{"formula": "InAl5P2As4", "sg": "P3m1", "case": "at 1.5 GPa", "xc": "HSE06 hybrid DFT", "calculated lowest direct bandgap [eV]": 2.009, "hole conductivity effective mass (directional harmonic mean) [m0]": 0.311}
{"formula": "B4PAsSb2", "sg": "Pmm2", "case": "at 6 GPa", "xc": "rev-vdW-DF2", "calculated lowest direct bandgap [eV]": 0.218}